{"compound": "Ni3Co2Se8", "space_group": "C2/m", "method": "r2SCAN", "average net Bader charge per Ni atom [e]": 0.50, "average net Bader charge per Co atom [e]": 0.55, "average net Bader charge per Se atom [e]": -0.33}
{"compound": "SrNiO2", "space_group": "Cmcm", "method": "r²SCAN+U", "modulus of elasticity in shear [GPa]": 60, "modulus of elasticity in tension [GPa]": 153}
{"compound": "β-Ba3Y(BO3)3(10-11) slab", "system": "a half layer of YO2 termination above 2 O", "method": "r2SCAN", "outward relaxation of surface Y atoms relative to the slab center [Å]": -0.04}
{"compound": "CaPt4Sb2", "space_group": "P4_2/mnm", "method": "r2SCAN", "magnitude of e²qQ/h at the Sb site [MHz]": 50.4, "highest-frequency Sb NQR line [MHz]": 15.1}
{"compound": "YAB (YAl3(BO3)4)", "space_group": "R32", "method": "r2SCAN", "specific heat capacity at room temperature [J/(g K)]": 0.725}
{"compound": "3R-MoS2", "space_group": "R3m", "method": "PBEsol+DMFT", "largest persistent d-electron local moment in the paramagnet [μ_B]": 0.031, "max. instantaneous d moment [μ_B]": 1.726}
{"compound": "HgCdSTe", "space_group": "P3m1", "method": "r2SCAN", "V/N [Å^3/atom]": 30}
{"compound": "Tl6Br3ClF2", "space_group": "C2/m", "method": "r²SCAN+SOC", "spin-orbit-induced spin splitting in the valence band [meV]": 0.00, "valence-band spin-splitting coefficient α [eV Å]": 0.00, "SOC-induced conduction-band spin splitting [meV]": 0.00, "conduction-band spin-splitting coefficient α [eV Å]": 0.00}